Calculated properties

r2SCAN meta-GGA gives cubic Mg15NiS16 (100) [Im-3m, No. 229] a γ_surf of 0.51 J m-2.
r2SCAN meta-GGA gives the (110) surface of AgCuInGaTe4 [I-4] a γ_surf of 0.32 J m-2.
r2SCAN meta-GGA gives monoclinic Cu5Zn2Ga2 (31-2) [C2/m, No. 12] (Cu5Zn2Ga2-terminated, with Cu5Zn2Ga2 beneath) a γ_surf of 1.23 J m-2.
r2SCAN meta-GGA predicts that cubic VPt3 (311) [Pm-3m, No. 221] (5.8 Å thick film) (remark: doubtful) has a γ_surf of 2.26 J m-2.
r2SCAN meta-GGA gives the (213) surface of Rh2Te [I4/mmm] a γ_surf of 1.08 J m-2.
r2SCAN+rVV10 predicts that defect chalcopyrite CdIn2Te4 (110) has a γ_surf of 0.50 J m-2.
r2SCAN+rVV10 predicts that tetragonal TiTa6Mo5 (106) [P4/mmm, No. 123] has a γ_surf of 3.00 J m-2.
HSE06 hybrid DFT gives orthorhombic Au2SnBi (100) [Pmmn, No. 59] (11.0 Å thick film) (remark: doubtful: it includes the strain energy of another functional's geometry) a γ_surf of 0.60 J m-2.
r2SCAN+rVV10 gives orthorhombic C6H12Cl2GeSe2 (010) [Cmc2_1, No. 36] (H-terminated, with GeCSe2 beneath) a γ_surf of 0.12 J m-2.
r2SCAN meta-GGA predicts that rhombohedral Ra2Pb(AsO4)2 (11-20) [R-3m, No. 166] has a γ_surf of 0.59 J m-2.
r2SCAN meta-GGA gives the (10-10) surface of MoOs4B5 [P-6m2] a γ_surf of 2.98 J m-2.
r2SCAN meta-GGA gives orthorhombic SrAuAl4 (041) [Cmcm, No. 63] (remark: perhaps lowered by a distortion) a γ_surf of 0.87 J m-2.
r2SCAN meta-GGA predicts that tetragonal GaTi8N4 (001) [I4/m, No. 87] (GaTi8N4-terminated, with GaTi8N4 beneath) has a γ_surf of 2.65 J m-2.
r2SCAN meta-GGA predicts that Ti2GeC MAX phase (0001) has a γ_surf of 2.63 J m-2.
r2SCAN+rVV10 gives the (010) surface of Cs4Si4Te3Se7 [Cc] a γ_surf of 0.18 J m-2.
r2SCAN+rVV10 predicts that the (111) surface plane of thortveitite (Sc2Si2O7) [C2/m, No. 12] has a γ_surf of 1.41 J m-2.
r2SCAN+rVV10 gives trigonal NiCoMnMo4B7N7SeS7Br3Cl3 (0001) [P-3, No. 147] a γ_surf of 0.12 J m-2.
r2SCAN meta-GGA gives the (12-1) surface of Cu2InAlO4 [P2/c] a γ_surf of 0.83 J m-2.
r2SCAN meta-GGA gives the (213) surface of NaVS2 [I-42d] (remark: perhaps lowered by a distortion) a γ_surf of 0.53 J m-2.
r2SCAN meta-GGA gives tetragonal Ag2GaBSe4 (121) [I-4, No. 82] a γ_surf of 0.41 J m-2.
Experimentally, SiC (hexagonal, P63mc) has a mean surface energy of 3 J/m². r2SCAN meta-GGA predicts that hexagonal SiC (10-10) [P6_3, No. 173] has a γ_surf of 2.57 J m-2.
r2SCAN meta-GGA gives monoclinic Cs2BaW2O8 (20-1) [C2/c, No. 15] a γ_surf of 0.26 J m-2.
r2SCAN+U gives tetragonal K2MnF4 (101) [I4/mmm, No. 139] (terminated by a half layer of F, with K beneath) a γ_surf of 0.43 J m-2.
r2SCAN meta-GGA predicts that monoclinic SrNd2Os3Si9 (100) [Cm, No. 8] has a γ_surf of 1.35 J m-2.